GW (G0W0 from HSE06) predicts that ordered LaBiO2I1.5Br0.5 in #107 has a calculated band-gap energy of 3.3 eV.